## intermetallic Pt7Cu in Fm-3m, #225, neutral Cu vacancy, in the copper-rich limit
r²SCAN results
unrelaxed formation energy: 0.98 eV
change of net moment: 0.0 μB